Computed values

TiMoN [P4/mmm] by PET-OMat-S (machine-learned potential) => volume of the unit cell 36.31 Å³, number of atoms in the cell 3
NaBaW<sub>2</sub>O<sub>6</sub> [P4/mmm] by DFT (r2SCAN) => cell volume V 124.8 Å³, number of atoms in the cell 10
elpasolite Cs<sub>2</sub>NaLuF<sub>6</sub> by DFT (r2SCAN) => cell volume 721.2 Å³, number of formula units Z 4
ZnAg [Fd-3m] by DFT (r2SCAN) => unit cell volume 504.4 Å³, number of formula units Z 16
lithium aluminum oxide [P6<sub>3</sub>/mmc] by PBEsol+D3(BJ) => unit cell volume 78.14 Å³, number of atoms in the cell 8
potassium ferrate [Cmcm] by DFT (PBEsol) => conventional cell volume 491.0 Å³, number of atoms in the cell 28
PtCo3 [Pm-3m] by WC => volume of the conventional unit cell (4 atoms) 47.03 Å³
B<sub>2</sub>AsSb [R3m] by PET-MAD-S 1.6 (machine-learned potential) => unit cell volume (hexagonal axes) 190.4 Å³, number of atoms in the cell 12
DyY<sub>2</sub>CoGe<sub>2</sub> [Pnma] by DFT (PBE) => unit-cell volume 532.3 Å³, number of atoms in the cell 24
VPd<sub>5</sub> [Cmmm] by DFT (r2SCAN) => volume of the unit cell (12 atoms) 175.9 Å³, volume per atom 14.66 Å³
BaSnV<sub>2</sub>O<sub>8</sub> [P-3m1] by PBEsol+U => volume of the conventional unit cell (12 atoms) 194.9 Å³
NiZn<sub>8</sub> [I4/mmm] by PET-OMat-S (machine-learned potential) => volume of the unit cell 253.6 Å³, number of atoms in the cell 18
sulfur [P3<sub>2</sub>21] by r2SCAN+D3(BJ) => volume of the conventional unit cell 214.3 Å³, number of atoms in the cell 9
Zr<sub>8</sub>SiCN<sub>6</sub> [C2/m] by AM05 => cell volume 410.7 Å³, number of atoms in the cell 32, volume per atom 12.83 Å³
ordered Mg<sub>0.75</sub>Zn<sub>0.25</sub>O [Pmmm] by AM05 => volume of the conventional unit cell (8 atoms) 76.11 Å³
CaYAgTe<sub>2</sub>S [Cmcm] by r2SCAN+rVV10 => unit cell volume (Z = 4) 629.5 Å³
SrIr2O6 [P-31m] by DFT (r2SCAN) => unit cell volume (Z = 1) 126.5 Å³
Ca<sub>3</sub>Al<sub>3</sub>Sn<sub>2</sub>VO<sub>14</sub> [P321] by DFT (PBEsol) => conventional cell volume (Z = 1) 283.3 Å³, volume per atom 12.32 Å³
AgIn5S8 [F-43m] by DFT (r2SCAN) => unit cell volume 1289 Å³, number of formula units Z 4
tungsten(VI) oxide [Pm-3m] by hybrid DFT (HSE06) => unit cell volume (Z = 1) 54.11 Å³
Ge2RuI6 [P2/m] by r2SCAN+rVV10 => conventional cell volume 311.9 Å³, number of formula units Z 1, volume per atom 34.66 Å³
palladium(II) fluoride [P2<sub>1</sub>/c] by DFT (r2SCAN) => cell volume 232.0 Å³, number of atoms in the cell 18
Cu3N [P6322] by DFT-LDA => conventional cell volume 82.36 Å³, number of formula units Z 2
Tl<sub>2</sub>MnGeTe<sub>4</sub> [I-42m] by SevenNet-0 (machine-learned potential) => unit cell volume 520.2 Å³, number of formula units Z 2